First-principles data

PBEsol+DMFT predicts that the (100) facet of NiSr₂O₃Cl (P4/nmm, tetragonal) (film thickness 3.8 Å) has a calculated band gap of 0.00 eV.
HSE06 predicts that Bi2Nb3Se6 (P63/mcm) has a calculated band gap of 0.00 eV.
AM05 predicts that NiCo₂Ge₂ (R3m, rhombohedral) (under uniaxial strain of +1.6% in the [112̄0] direction) has a calculated band gap of 0.00 eV.
HSE06 gives Li₈AsCl₅ (C2/m, monoclinic) a calculated band gap of 3.96 eV.
AM05 predicts that W2IrRh (Pmma) (2 + 2 superlattice) has a calculated band gap of 0.00 eV.
HSE06 predicts that CsCaIBr2 (I4/mcm) has a calculated band gap of 5.59 eV.
TPSSh gives AgYSe₂ (C2/m, monoclinic) ((100)-plane biaxial strain: +1.5%) a calculated band gap of 2.52 eV.
HSE06 gives SnCdAg₂Te₃S (Cm, monoclinic) a calculated band gap of 0.66 eV.
r2SCAN+rVV10 gives C₁₂H₂₅Cl₃CuN₄ (R3, rhombohedral) a calculated band gap of 1.34 eV.
HSE06 predicts that LiSr2O2Cl (R-3m) has a calculated band gap of 4.47 eV.
HSE06 gives Cr₂KCs₂Cl₇ (I4/mmm, tetragonal) a calculated band gap of 0.43 eV.
HSE06 gives ordered Sr₀.₅Ca₀.₅Cu₂O₂ (I4̄m2, tetragonal) a calculated band gap of 2.96 eV.
SOGGA11 gives Cu₆Ni₅Mn (Immm, orthorhombic) (3 GPa) a calculated band gap of 0.00 eV.
GGA-PBEsol predicts that Li2AgBiBr6 (R3) (+3% biaxial strain in the (0001) plane, other dimensions held) has a calculated band gap of 2.41 eV.
HSE06 predicts that Ca₂SrBN₃ (P4/mmm, tetragonal) has a calculated band gap of 0.91 eV.
SOGGA11-X predicts that GaAlCdSe₃Te (P1, triclinic) (under biaxial strain of +3% in the (100) plane, other dimensions fixed) has a calculated band gap of 3.95 eV.